Simulation summary

Silver in an interstitial position in melt-quenched amorphous Al$_{40}$O$_{60}$ (avg. over sites) was studied in DFT-HSE06 (remark: this method missed its lab check; a learned potential made the glass; often inside a band), where its vertical level position in the gap measured from E$_V$, charge change 0 to -1 equals 5.44 eV and its vertical transition level (0 → -1), depth below the conduction band minimum equals 0.03 eV.

Within DFT-HSE06, Zr on Si's site in amorphous HfSiO4 (mean over sites) (remark: this method missed its lab check; a learned potential made the glass; only 2 of 6 sites gave a value) is found to have a vertical level position in the gap measured from E$_V$, charge change -1 to 0 of 3.92 eV and a vertical transition level (-1 → 0), depth below the conduction band minimum of 2.01 eV.

Within DFT-HSE06, a substitutional arsenic impurity at the zirconium site in melt-quenched amorphous Zr$_{33.33}$O$_{66.67}$ (avg. over sites) (remark: this method missed its lab check; a learned potential made the glass; only 1 of 6 sites gave a value) is found to have a vertical level position in the gap measured from E$_V$, charge change +1 to 0 of 5.00 eV and a vertical transition level (+1 → 0), depth below the conduction band minimum of 0.26 eV.

Within DFT-HSE06, a substitutional nickel impurity at the silicon site in melt-quenched amorphous Si$_{40}$N$_{40}$O$_{20}$ (avg. over sites) (remark: this method missed its lab check in oxides; a learned potential made the glass) is found to have a vertical level position in the gap measured from E$_V$, charge change 0 to -1 of 2.09 eV, a vertical transition level (0 → -1), depth below the conduction band minimum of 2.72 eV, a vertical level position in the gap measured from E$_V$, charge change -1 to -2 of 3.52 eV and a vertical transition level (-1 → -2), depth below the conduction band minimum of 1.17 eV.

Within DFT-HSE06, a substitutional gallium impurity at the lanthanum site in melt-quenched amorphous La$_{20}$Al$_{20}$O$_{60}$ (avg. over sites) (remark: this method missed its lab check; a learned potential made the glass; only 3 of 6 sites gave a value) is found to have a vertical level position in the gap measured from E$_V$, charge change +1 to 0 of 2.40 eV and a vertical transition level (+1 → 0), depth below the conduction band minimum of 2.87 eV.

Within DFT-HSE06, interstitial oxygen in melt-quenched amorphous Hf$_{33.33}$O$_{66.67}$ (avg. over sites) (remark: this method missed its lab check; a learned potential made the glass; only 1 of 6 sites gave a value) is found to have a vertical level position in the gap measured from E$_V$, charge change 0 to +1 of -0.09 eV, a vertical transition level (0 → +1), depth below the conduction band minimum of 5.70 eV, a vertical level position in the gap measured from E$_V$, charge change 0 to -1 of 5.41 eV and a vertical transition level (0 → -1), depth below the conduction band minimum of 0.02 eV.

Interstitial O in amorphous SiO2 (mean over sites) was studied in DFT-HSE06 (remark: this method missed its lab check; a learned potential made the glass; HSE06 spreads holes too much in silica), where its vertical level position in the gap measured from E$_V$, charge change +1 to 0 equals 2.95 eV, its vertical transition level (+1 → 0), depth below the conduction band minimum equals 4.54 eV, its vertical level position in the gap measured from E$_V$, charge change -1 to 0 equals 0.96 eV, its vertical transition level (-1 → 0), depth below the conduction band minimum equals 6.54 eV, its vertical level position in the gap measured from E$_V$, charge change -2 to -1 equals 2.41 eV and its vertical transition level (-2 → -1), depth below the conduction band minimum equals 5.09 eV.

Silver in an interstitial position in melt-quenched amorphous Zr$_{16.67}$Si$_{16.67}$O$_{66.67}$ (avg. over sites) was studied in DFT-HSE06 (remark: this method missed its lab check; a learned potential made the glass; often inside a band), where its vertical level position in the gap measured from E$_V$, charge change +1 to +2 equals -0.46 eV and its vertical transition level (+1 → +2), depth below the conduction band minimum equals 5.98 eV.

A substitutional iodine impurity at the oxygen site in melt-quenched amorphous Al$_{25}$Hf$_{12.5}$O$_{62.5}$ (avg. over sites) was studied in DFT-HSE06 (remark: this method missed its lab check; a learned potential made the glass; only 1 of 6 sites gave a value), where its vertical level position in the gap measured from E$_V$, charge change +1 to 0 equals 5.40 eV and its vertical transition level (+1 → 0), depth below the conduction band minimum equals 0.11 eV.

A substitutional aluminum impurity at the lanthanum site in melt-quenched amorphous La$_{18.18}$Si$_{18.18}$O$_{63.64}$ (avg. over sites) was studied in DFT-HSE06 (remark: this method missed its lab check; a learned potential made the glass), where its vertical level position in the gap measured from E$_V$, charge change +1 to 0 equals 3.21 eV and its vertical transition level (+1 → 0), depth below the conduction band minimum equals 2.62 eV.

Within DFT-HSE06, holes trapped by the film itself in amorphous MgAl2O4 (mean over sites) (remark: this method missed its lab check; a learned potential made the glass) is found to have a vertical level position in the gap measured from E$_V$, charge change +1 to 0 of 2.66 eV and a vertical transition level (+1 → 0), depth below the conduction band minimum of 2.52 eV.

A substitutional calcium impurity at the indium site in melt-quenched amorphous In$_{40}$O$_{60}$ (avg. over sites) was studied in DFT-HSE06 (remark: this method missed its lab check; a learned potential made the glass; only 2 of 6 sites gave a value), where its vertical level position in the gap measured from E$_V$, charge change -1 to 0 equals 0.04 eV and its vertical transition level (-1 → 0), depth below the conduction band minimum equals 2.07 eV.

Within DFT-HSE06, Nb on Y's site in amorphous Y2O3 (mean over sites) (remark: this method missed its lab check; a learned potential made the glass; only 3 of 6 sites gave a value) is found to have a vertical level position in the gap measured from E$_V$, charge change +1 to 0 of 5.42 eV and a vertical transition level (+1 → 0), depth below the conduction band minimum of -0.16 eV.

Within DFT-HSE06, a substitutional aluminum impurity at the germanium site in melt-quenched amorphous Ge$_{33.33}$O$_{66.67}$ (avg. over sites) (remark: this method missed its lab check; a learned potential made the glass) is found to have a vertical level position in the gap measured from E$_V$, charge change 0 to -1 of 3.26 eV, a vertical transition level (0 → -1), depth below the conduction band minimum of 1.96 eV, a vertical level position in the gap measured from E$_V$, charge change -1 to 0 of 0.48 eV and a vertical transition level (-1 → 0), depth below the conduction band minimum of 4.75 eV.

A substitutional molybdenum impurity at the titanium site in melt-quenched amorphous Ti$_{33.33}$O$_{66.67}$ (avg. over sites) was studied in DFT-HSE06 (remark: this method missed its lab check; a learned potential made the glass; only 1 of 6 sites gave a value), where its vertical level position in the gap measured from E$_V$, charge change +1 to 0 equals 4.04 eV and its vertical transition level (+1 → 0), depth below the conduction band minimum equals 0.23 eV.

Within DFT-HSE06, a substitutional carbon impurity at the nitrogen site in melt-quenched amorphous Al$_{50}$N$_{50}$ (avg. over sites) (remark: this method missed its lab check in oxides; a learned potential made the glass; often inside a band) is found to have a vertical level position in the gap measured from E$_V$, charge change +1 to +2 of -0.27 eV and a vertical transition level (+1 → +2), depth below the conduction band minimum of 3.79 eV.